DFT results

At the PBEsol level, N2 Nb1 Ta1 in P6̄m2, hexagonal shows a volume of the unit cell of 42.51 Å³ and a number of formula units Z of 1.
According to AM05, zincblende GaSb has a volume of the conventional unit cell of 234.3 Å³, a number of formula units Z of 4 and a volume per atom of 29.29 Å³.
According to HSE03, C2 N1 V3 in C2/m, monoclinic has a unit cell volume of 103.3 Å³ and a number of atoms in the cell of 12.
At the LDA level, W3SSe5 in P3m1 shows a volume of the unit cell of 172.6 Å³ and a number of atoms in the cell of 9.
At the MEAM (force field) level, face-centered cubic Pt shows a cell volume (4 atoms) of 60.11 Å³.
According to r2SCAN, Nb3 Ni2 Ta1 in Amm2, orthorhombic has a unit-cell volume of 184.6 Å³ and a number of formula units Z of 2.
At the r2SCAN level, Al2 Ce1 in I4₁/amd, tetragonal shows a unit cell volume (12 atoms) of 295.0 Å³.
At the PET-OMat-S (machine-learned potential) level, Hf2 Pt1 Ta3 in R3̄m, rhombohedral shows a unit cell volume (hexagonal axes, Z = 3) of 348.8 Å³ and a volume per atom of 19.38 Å³.
At the r2SCAN level, ordered Rb₀.₅K₀.₅ClF₆ in R3̄, rhombohedral shows a volume of the conventional unit cell (hexagonal axes, 48 atoms) of 692.6 Å³.
According to MS1, Al4 Mg1 Sr1 in P6/mmm, hexagonal has a cell volume V (Z = 1) of 135.8 Å³ and a volume per atom of 22.63 Å³.
According to r2SCAN+rVV10, La2MgZrO6 in P21/c has a volume of the conventional unit cell of 262.6 Å³ and a number of formula units Z of 2.
At the PBE level, B2 Be1 Cr2 in P4/mbm, tetragonal shows a cell volume V of 83.10 Å³ and a number of formula units Z of 2.